DFT (LDA) predicts that InGaSb2 (Ima2) has a unit cell volume (32 atoms) of 983.8 Å³.
DFT-PBEsol gives NbZr$_2$N$_3$ (P$\bar{3}$m1, #164) a unit cell volume of 67.59 Å³ and a number of atoms in the cell of 6.
optPBE-vdW predicts that Ga$_3$AgAs$_2$Te$_2$ (P$\bar{4}$m2, #115) has a unit cell volume of 223.6 Å³ and a number of atoms in the cell of 8.
DFT-PBE predicts that C15 Al$_2$Ca has a unit cell volume (24 atoms) of 514.6 Å³.
PET-OMAD-S (machine-learned potential) predicts that SrZn2In (F-43m) has a unit cell volume of 355.2 Å³ and a number of atoms in the cell of 16.
PET-OMat-S (machine-learned potential) predicts that germanium ditelluride (GeTe$_2$) (Fdd2, #43) has a unit cell volume (Z = 24) of 2851 Å³ and a volume per atom of 39.60 Å³.
SevenNet-0 (machine-learned potential) gives CaYPS (P4/mmm) a unit cell volume of 92.07 Å³ and a number of atoms in the cell of 4.
PBE0 gives KSbF6 (F-43m) a unit cell volume (32 atoms) of 659.2 Å³.
DFT-r2SCAN gives Ga$_3$Ru$_4$Sc (Im$\bar{3}$m, #229) a unit cell volume of 225.3 Å³ and a number of formula units Z of 2.
WC predicts that SnCdSe$_2$ (P$\bar{4}$m2, #115) has a unit cell volume (4 atoms) of 129.3 Å³.
DFT-PBEsol gives WVNb (Imma, #74) a unit cell volume (12 atoms) of 191.1 Å³.
r2SCAN+rVV10 gives CdPo (F-43m) a unit cell volume of 301.6 Å³ and a number of formula units Z of 4.